Computed values

compound  symmetry  system  functional  remark  ΔE<sub>f</sub> [eV per atom]
MnFe8Pd3  Pmmm  -  MS1  -  -0.04
Sn7Si9  R3m  -  r²SCAN  -  0.19
La<sub>2</sub>NiSb  Pnma, orthorhombic  -  BEEF-vdW  -  -0.82
Zr<sub>2</sub>Ti<sub>2</sub>IrCu  Pmm2, orthorhombic  (2,2) superlattice  TM  doubtful: it includes the strain energy of another functional's geometry  -0.32
RbTlSb<sub>2</sub>S<sub>4</sub>  C2, monoclinic  -  SG4  -  -0.46
Rb<sub>2</sub>In<sub>2</sub>(Te<sub>4</sub>O<sub>10</sub>)(TeO<sub>3</sub>)<sub>2</sub>  P-1, triclinic  -  optB88-vdW  -  -1.42
BaPt2Ga2  P4/nmm  -  r²SCAN+D3(BJ)+SOC  -  -0.83
Al<sub>5</sub>P<sub>2</sub>As<sub>3</sub>  Imm2, orthorhombic  -  r²SCAN+D3(BJ)  doubtful: it includes the strain energy of another functional's geometry  -0.65
Sn<sub>3</sub>TeSe<sub>2</sub>  P2<sub>1</sub>/c, monoclinic  -  r²SCAN+rVV10  -  -0.40
Ag<sub>6</sub>Zn<sub>2</sub>Al<sub>3</sub>  R-3m, rhombohedral  -  r²SCAN  -  -0.01
BiIrS  P2<sub>1</sub>3, cubic  -  r²SCAN  -  -0.34
TlMnBr<sub>4</sub>  P-1, triclinic  -  r²SCAN+U+rVV10  -  -0.87
Ca2ZnGa  Fm-3m  -  WC  -  -0.36
Ta<sub>3</sub>Ga<sub>2</sub>  P4/mbm, tetragonal  -  r²SCAN  -  -0.36
Pt<sub>5</sub>IrGe<sub>3</sub>  Amm2, orthorhombic  -  vdW-DF2  doubtful: it includes the strain energy of another functional's geometry  0.00
Ni2AuAg  Fm-3m  -  HSE06  doubtful  0.27
Ca<sub>2</sub>Au<sub>4</sub>Zn<sub>3</sub>Ge  P-4m2, tetragonal  -  r²SCAN  -  -0.51
ZrIrCu  Cmcm  -  TM  -  -0.54
KBeAs  P-6m2  -  MS2  -  -0.47
Cs<sub>2</sub>SnO<sub>3</sub> (cesium stannate)  Cmcm, orthorhombic  -  r²SCAN  -  -1.75
ScHfRu<sub>2</sub>  P4/mmm, tetragonal  -  r²SCAN  -  -0.76
TmRh4B4  P42/nmc, tetragonal  -  r²SCAN  -  -0.65
RuNiCuAl  P4mm, tetragonal  -  PBEsol  -  -0.07
Cd4SeS3  P-43m  -  r²SCAN+rVV10  -  -0.77
alpha-dizirconium oxide phosphate  -  -  r²SCAN  -  -3.09
Sr<sub>6</sub>ScGa(BO<sub>3</sub>)<sub>6</sub>  R-3, rhombohedral  -  r²SCAN  -  -3.04
Rb<sub>2</sub>Zn<sub>3</sub>SiP<sub>4</sub>  C222, orthorhombic  -  r²SCAN  -  -0.48
ScMgIn<sub>6</sub>  P4/mmm, tetragonal  -  r²SCAN  -  -0.20
TaNbWCu<sub>3</sub>  Pm, monoclinic  -  r²SCAN  -  0.19
MgTi<sub>4</sub>N<sub>5</sub>  Immm, orthorhombic  -  r²SCAN  -  -1.80
LiEu(SO<sub>4</sub>)<sub>2</sub>  P-4n2, tetragonal  -  r²SCAN  -  -1.96
C<sub>12</sub>H<sub>12</sub>Ag<sub>2</sub>CoN<sub>8</sub>  P-42<sub>1</sub>c, tetragonal  -  r²SCAN+rVV10  -  0.01